Computed values

| Compound | Symmetry | Theory | Remark | Net magnetic moment [μB/formula unit] |
|---|---|---|---|---|
| LiBaYS3 | Cmcm, no. 63 | r²SCAN | - | 0.00 |
| TmCoO3 (thulium cobaltite) | Pnma, no. 62 | r²SCAN+rVV10 | 4f moments left out | 0.00 |